DFT results

We ran r2SCAN on tetragonal Na5TlIn2Ga2 in I-4 and found that its net magnetic moment is 0.00 μB per formula unit.

We ran r2SCAN on tetragonal Mo2ReAlSi5 in I4mm and found that its net magnetic moment is 0.00 μB per formula unit.

We ran rSCAN on rhombohedral TiAlO3 in R3m (remark: another spin order may be lower) and found that its net magnetic moment is 1.0 μB per formula unit.

We ran r²SCAN+U on RuVO5 in P4/n and found that its net magnetic moment is 0.00 μB per formula unit.

When orthorhombic Fe2O(BO3) in Pnma is calculated with r2SCAN, the net magnetic moment is 0.00 μB per formula unit.

When rhombohedral CaAgSe2 in R-3m is calculated with r2SCAN, the net magnetic moment is 0.00 μB per formula unit.

When orthorhombic FeAl2 in Fddd is calculated with r2SCAN, the net magnetic moment is 0.00 μB per formula unit.

We ran r2SCAN on monoclinic Tl2AgAl3Si3O12 in Cc and found that its net magnetic moment is 0.00 μB per formula unit.

We ran r²SCAN+rVV10 on monoclinic Na4SnGeBr2Cl6 in Pm and found that its net magnetic moment is 0.00 μB per formula unit.

When rhombohedral LiHCl2 in R-3m is calculated with r2SCAN, the net magnetic moment is 0.00 μB per formula unit.

When Nb2CuSi2 in C2/m is calculated with r²SCAN+rVV10, the net magnetic moment is 0.00 μB per formula unit.

We ran r²SCAN+rVV10 on orthorhombic SrInS2F in Pmmn and found that its net magnetic moment is 0.00 μB per formula unit.